1. Hf3N2Cl2 [#160]: r2SCAN+rVV10 volume of the unit cell (hexagonal axes, Z = 3) 320.9 Å³, volume per atom 15.28 Å³